DFT results

compound; space group; theory; net spin moment (with spin-orbit coupling) [μB per formula unit]
Mn₄PaSnS₈; R3m; r2SCAN; 9.39
La2YSb2; P4/mbm; r2SCAN+rVV10; 0.86
U₂Fe₁₂P₇; P6̄; r2SCAN; 3.04
La₄SiSbN; Cmcm; r2SCAN+rVV10; 1.30
Sr3ScSn2O9; P-3m1; r2SCAN; 0.99
CsYbInSe₃; Cmcm; r2SCAN+rVV10; 0.10
La5AgPb3; P63/mcm; r2SCAN; 1.99
Ca₅In₂Sb; I4/mcm; r2SCAN; 0.54
Na₅Os₃O₁₂; P31m; r2SCAN; 0.99
Ti₃PdPtIn₃; P6̄; r2SCAN; 0.53